r²SCAN gives monoclinic Y3Sc4S8 (space group C2/m) an interband ε2 at 0.5 eV of 13, an interband ε2 at 0.75 eV of 9.0, an interband ε2 at 1 eV of 3.8, an interband ε2 at 1.25 eV of 2.1, an interband ε2 at 1.5 eV of 1.6 and an interband ε2 at 2 eV of 1.3.
r²SCAN predicts that the 193Ir Mössbauer spectrum of Ni2RuIr (space group Cm) has an Ir IS vs. Ir metal of 1.07 mm/s.
r²SCAN predicts that CaY2HfO6 (space group R3) has an electron effective mass for density of states calculations of 0.59 m_e, a 300 K effective density of conduction-band states NC of 1.1e+19 cm⁻³, an energy separation between the two lowest conduction bands of 0.93 eV, an effective mass of holes of 6.5 m_e, a hole DOS effective mass of 14 m_e and an effective density of states in the valence band at room temperature of 1.3e+21 cm⁻³.
r²SCAN gives orthorhombic SrAlON (space group Pca2_1) a maximum TSM electromechanical coupling k² of 4.3 %, a maximum clamped-film piezoelectric constant e31,f of 0.80 C m⁻² and a maximum energy harvesting figure of merit of 5.1 GPa.
r2SCAN+U gives monoclinic Fe2Ge3O8 (space group C2/m) a modulus of rigidity (G) of 62.9 GPa, an elastic modulus of 168 GPa, a Poisson ratio (ν) of 0.33, a mass density of 5.51 g/cc, a hydrostatic bulk modulus of 160 GPa and a universal anisotropy factor AU of 2.4.
r2SCAN+rVV10 predicts that tetragonal Li2Tl2SnTe4 (space group P4_2/mcm) has a mass density of 5.88 g/cc, an energy relative to competing phases of 70 meV per atom and an energy of cohesion of 2.89 eV atom⁻¹.
the study of a defect (r2SCAN, along one configuration coordinate) predicts that a N_O center in monoclinic LaAu3O6 (space group P2_1/m) has a room-temperature spectral width of the acceptor emission of 0.36 eV and a Huang-Rhys factor of the defect of 7.1.
r2SCAN+rVV10 predicts that tetragonal Cs4PaO5 (space group I4) has a principal EFG component Vzz at the Cs site of 11.2 ×10²¹ V/m², an asymmetry parameter of the electric field gradient at Cs of 0.78, an absolute value of eQV_zz/h at the cesium nucleus of 0.932 MHz and a highest Cs NQR frequency of 0.187 MHz.
HSE06 predicts that RuRh3Al4 (space group P4/mmm) has a formation enthalpy of -1.3 eV atom⁻¹.
r2SCAN+rVV10 gives amorphous (Al2O3)0.504(SiO2)0.421(CaO)0.075 (remark: a learned potential made the glass) a ρ of 2.908 g/cc, a Young's modulus E of 115.174 GPa, an average cation coordination number of 4.459, a bond length averaged over all bonds of 1.799 Å and a formation energy of -3.140 eV atom⁻¹.
r²SCAN gives tetragonal Pd6BiSe2 (space group I4mm) a ρ × λ (worst axis) of 76.5 ×10⁻¹⁶ Ω m².
r²SCAN gives hexagonal Y6RuSn2 (space group P-62m) a closest Y–Ru contact distance of 2.91 Å and a closest Y–Sn contact distance of 3.17 Å.